Simulation summary

At the DFT (r2SCAN) level, Mg5IrPd4 (P4/mmm) shows a convex hull distance ΔE_hull of 8 meV per atom, a cohesive energy (E_coh) of 3.86 eV/atom, a density of states at the Fermi level of 0.27 per eV per atom, a band-structure Sommerfeld coefficient γ_band of 6.5 mJ/(mol K²), a crystal density of 7.94 g/cm3 and an energy of formation including the spin-orbit interaction of -0.644 eV/atom.

At the DFT (r2SCAN) level, Co3Te4 (#12) shows a convex hull distance ΔE_hull of 52 meV per atom, a cohesive energy (E_coh) of 3.41 eV/atom, a density of states at the Fermi level of 0.34 per eV per atom, a band-structure Sommerfeld coefficient γ_band of 5.60 mJ/(mol K²), a crystal density of 8.00 g/cm3 and an energy of formation including the spin-orbit interaction of -0.085 eV/atom.

At the DFT (r2SCAN) level, K6Au2HgO (#12) shows a convex hull distance ΔE_hull of 36 meV per atom, a cohesive energy (E_coh) of 2.04 eV/atom, a density of states at the Fermi level of 0.31 per eV per atom, a band-structure Sommerfeld coefficient γ_band of 7.3 mJ/(mol K²), a crystal density of 4.13 g/cm3 and an energy of formation including the spin-orbit interaction of -0.506 eV/atom.

At the DFT (r2SCAN) level, WFe2B4 (#71) shows a convex hull distance ΔE_hull of 56 meV per atom, a cohesive energy (E_coh) of 6.26 eV/atom, a density of states at the Fermi level of 0.30 per eV per atom, a band-structure Sommerfeld coefficient γ_band of 5.04 mJ/(mol K²), a crystal density of 9.61 g/cm3 and an energy of formation including the spin-orbit interaction of -0.242 eV/atom.

At the DFT (r2SCAN) level, Hf2Ni3Au (#99) shows a convex hull distance ΔE_hull of 81 meV per atom, a cohesive energy (E_coh) of 5.49 eV/atom, a density of states at the Fermi level of 0.37 per eV per atom, a band-structure Sommerfeld coefficient γ_band of 5.28 mJ/(mol K²), a crystal density of 13.44 g/cm3 and an energy of formation including the spin-orbit interaction of -0.486 eV/atom.

According to DFT (r2SCAN), BaAg2Al3 (P6/mmm) has a convex hull distance ΔE_hull of 31 meV per atom, a cohesive energy (E_coh) of 3.35 eV/atom, a density of states at the Fermi level of 0.32 per eV per atom, a band-structure Sommerfeld coefficient γ_band of 4.56 mJ/(mol K²) and a crystal density of 5.59 g/cm3.

At the r2SCAN+U level, Bi5Cu2O12 (#12) shows a convex hull distance ΔE_hull of 107 meV per atom, a density of states at the Fermi level of 0.22 per eV per atom, a band-structure Sommerfeld coefficient γ_band of 9.7 mJ/(mol K²), a crystal density of 8.90 g/cm3 and an energy of formation including the spin-orbit interaction of -0.882 eV/atom.

At the DFT (r2SCAN) level, La3MgAl2O9 (#164) shows a convex hull distance ΔE_hull of 77 meV per atom, a cohesive energy (E_coh) of 6.44 eV/atom, a density of states at the Fermi level of 0.42 per eV per atom, a band-structure Sommerfeld coefficient γ_band of 14.8 mJ/(mol K²) and a crystal density of 6.30 g/cm3.

According to r2SCAN+rVV10, InZr4S8 (#166) has a convex hull distance ΔE_hull of 26 meV per atom, a cohesive energy (E_coh) of 5.58 eV/atom, a density of states at the Fermi level of 0.30 per eV per atom, a band-structure Sommerfeld coefficient γ_band of 9.1 mJ/(mol K²) and a crystal density of 3.78 g/cm3.

At the r2SCAN+rVV10 level, Cu2SnTe3 (#44) shows a convex hull distance ΔE_hull of 18 meV per atom, a cohesive energy (E_coh) of 3.36 eV/atom, a density of states at the Fermi level of 0.07 per eV per atom, a band-structure Sommerfeld coefficient γ_band of 0.96 mJ/(mol K²), a crystal density of 6.16 g/cm3 and an energy of formation including the spin-orbit interaction of -0.145 eV/atom. As measured, Cu2SnTe3 (phase not stated) has a formation enthalpy of -118.7 kJ/mol, or -0.205 eV/atom (298 K, EMF). As measured, Cu2SnTe3 (tetragonal) has a density of 6.27 g/cm³ (calculated from X-ray cell).

At the DFT (r2SCAN) level, Mn3Ga2Al (#65) shows a convex hull distance ΔE_hull of 0.0 meV per atom, a cohesive energy (E_coh) of 3.43 eV/atom, a density of states at the Fermi level of 0.34 per eV per atom, a band-structure Sommerfeld coefficient γ_band of 4.74 mJ/(mol K²) and a crystal density of 6.54 g/cm3.

At the DFT (r2SCAN) level, La8CoRhAu2 (#10) shows a convex hull distance ΔE_hull of 89 meV per atom, a cohesive energy (E_coh) of 4.44 eV/atom, a density of states at the Fermi level of 1.09 per eV per atom, a band-structure Sommerfeld coefficient γ_band of 30.7 mJ/(mol K²), a crystal density of 7.31 g/cm3 and an energy of formation including the spin-orbit interaction of -0.415 eV/atom.

At the DFT (r2SCAN) level, Zr4NiSn (#124) shows a convex hull distance ΔE_hull of 87 meV per atom, a cohesive energy (E_coh) of 5.46 eV/atom, a density of states at the Fermi level of 0.89 per eV per atom, a band-structure Sommerfeld coefficient γ_band of 12.54 mJ/(mol K²), a crystal density of 7.19 g/cm3 and an energy of formation including the spin-orbit interaction of -0.353 eV/atom.

At the DFT (r2SCAN) level, Ca2Pt2Zn3Ga (#8) shows a convex hull distance ΔE_hull of 26 meV per atom, a cohesive energy (E_coh) of 3.55 eV/atom, a density of states at the Fermi level of 0.44 per eV per atom, a band-structure Sommerfeld coefficient γ_band of 8.32 mJ/(mol K²), a crystal density of 7.98 g/cm3 and an energy of formation including the spin-orbit interaction of -0.687 eV/atom.

According to r2SCAN+rVV10, P2Cl13 (#2) has a convex hull distance ΔE_hull of 83 meV per atom, a cohesive energy (E_coh) of 2.23 eV/atom, a density of states at the Fermi level of 0.05 per eV per atom, a band-structure Sommerfeld coefficient γ_band of 1.6 mJ/(mol K²) and a crystal density of 2.09 g/cm3.

At the DFT (r2SCAN) level, Sc2Co21B6 (#225) shows a convex hull distance ΔE_hull of 43 meV per atom, a cohesive energy (E_coh) of 5.17 eV/atom, a density of states at the Fermi level of 0.85 per eV per atom, a band-structure Sommerfeld coefficient γ_band of 58.3 mJ/(mol K²) and a crystal density of 7.93 g/cm3.

At the DFT (r2SCAN) level, Y2Ni2Se (#166) shows a convex hull distance ΔE_hull of 0.0 meV per atom, a cohesive energy (E_coh) of 5.08 eV/atom, a density of states at the Fermi level of 0.57 per eV per atom, a band-structure Sommerfeld coefficient γ_band of 6.65 mJ/(mol K²) and a crystal density of 6.13 g/cm3.

According to DFT (r2SCAN), ZrMnAu4 (#123) has a convex hull distance ΔE_hull of 31 meV per atom, a cohesive energy (E_coh) of 4.22 eV/atom, a density of states at the Fermi level of 0.39 per eV per atom, a band-structure Sommerfeld coefficient γ_band of 5.58 mJ/(mol K²), a crystal density of 14.45 g/cm3 and an energy of formation including the spin-orbit interaction of -0.470 eV/atom.

At the DFT (r2SCAN) level, La5Ni2Pd5 (C2/m) shows a convex hull distance ΔE_hull of 59 meV per atom, a cohesive energy (E_coh) of 4.79 eV/atom, a density of states at the Fermi level of 0.68 per eV per atom, a band-structure Sommerfeld coefficient γ_band of 19.3 mJ/(mol K²) and a crystal density of 8.10 g/cm3.

At the DFT (r2SCAN) level, Ce3Pa2PuP6 (#12) shows a convex hull distance ΔE_hull of 13 meV per atom, a cohesive energy (E_coh) of 5.64 eV/atom, a density of states at the Fermi level of 0.86 per eV per atom, a band-structure Sommerfeld coefficient γ_band of 24.4 mJ/(mol K²) and a crystal density of 7.53 g/cm3.

According to DFT (r2SCAN), BiCu2F8 (#97) has a convex hull distance ΔE_hull of 77 meV per atom, a cohesive energy (E_coh) of 3.53 eV/atom, a density of states at the Fermi level of 0.32 per eV per atom, a band-structure Sommerfeld coefficient γ_band of 8.2 mJ/(mol K²), a crystal density of 5.33 g/cm3 and an energy of formation including the spin-orbit interaction of -1.922 eV/atom.

At the DFT (r2SCAN) level, V6Ge5 (#72) shows a convex hull distance ΔE_hull of 19 meV per atom, a cohesive energy (E_coh) of 4.66 eV/atom, a density of states at the Fermi level of 0.53 per eV per atom, a band-structure Sommerfeld coefficient γ_band of 13.9 mJ/(mol K²) and a crystal density of 7.05 g/cm3.

According to DFT (r2SCAN), Y2Cu15Al2 (#166) has a convex hull distance ΔE_hull of 31 meV per atom, a cohesive energy (E_coh) of 4.06 eV/atom, a density of states at the Fermi level of 0.49 per eV per atom, a band-structure Sommerfeld coefficient γ_band of 22.0 mJ/(mol K²) and a crystal density of 7.56 g/cm3.

According to DFT (r2SCAN), CaGa (#139) has a convex hull distance ΔE_hull of 24 meV per atom, a cohesive energy (E_coh) of 2.97 eV/atom, a density of states at the Fermi level of 0.49 per eV per atom, a band-structure Sommerfeld coefficient γ_band of 2.34 mJ/(mol K²) and a crystal density of 3.80 g/cm3.